According to DFT (r2SCAN), CuTi15S32 (Cm) has a unit-cell volume (Z = 2) of 1894 Å³.
According to SCAN, ZnScSe2 (R-3m) has a conventional cell volume (hexagonal axes, 12 atoms) of 246.5 Å³.
According to DFT (r2SCAN), TbSnGe (Cmcm) has a unit cell volume of 286.6 Å³, a number of formula units Z of 4 and a volume per atom of 23.88 Å³.
According to DFT (r2SCAN), BaSr2Ag3P3 (P63/mmc) has a unit cell volume of 436.1 Å³ and a number of atoms in the cell of 18.